First-principles data

LuScMg4Rh4 (Amm2, #38)
functional: DFT (r2SCAN)
magnetic moment: 0.00 μB per formula unit

HgSbSe (R-3m, #166)
functional: r2SCAN+D4
total spin moment: 0.00 μB/formula unit

Ba2TiO3(TeO3) (R3, #146)
functional: DFT (r2SCAN)
total spin moment: 0.00 μB per formula unit

LiSbS2 (I41/amd, #141)
functional: hybrid DFT (HSE06)
net moment: 0.00 μB per formula unit